DFT results

compound  symmetry  method  cell volume per atom [Å³ per atom]
InTi3Se6  P-3m1  r2SCAN+rVV10  22.4